First-principles data

When CaScNi2As2 (P-3m1, no. 164) (fixed CaYNi2As2 cell) is calculated with GGA-PBEsol, the ρ(300 K) is 31.5 uOhm cm.

We ran r²SCAN on Cu15Si4-type Li15Ge4 and found that its ρ(300 K) is 150.0 uOhm cm.

When TiIrRuCu (Pmmm, no. 47) is calculated with GGA-PBEsol, the ρ(300 K) is 19.2 uOhm cm.

We ran r²SCAN on LiSn2As2 (R-3m, no. 166) and found that its ρ(300 K) is 83.2 uOhm cm.

We ran GGA-PBEsol on CaMgLaAg (P4mm, no. 99) and found that its ρ(300 K) is 48.8 uOhm cm.

When La3Mg3In8 (Immm, no. 71) is calculated with r²SCAN, the ρ(300 K) is 47.0 uOhm cm.

When NbPd6Sn (P4/mmm, no. 123) is calculated with r²SCAN, the ρ(300 K) is 36.5 uOhm cm.

When SnNbS2 (P63/mmc) is calculated with r²SCAN, the ρ(300 K) is 34.0 uOhm cm.